kesterite-type CZTS by r²SCAN → rms displacement along one axis at 0 K (Cu) 0.053 Å, rms displacement along one axis at 0 K (Zn) 0.048 Å, rms displacement along one axis at 0 K (Sn) 0.038 Å, rms displacement along one axis at 0 K (S) 0.050 Å
HgIn (space group R-3m) by r²SCAN → rms displacement along one axis at 0 K (Hg) 0.049 Å, rms displacement along one axis at 0 K (In) 0.056 Å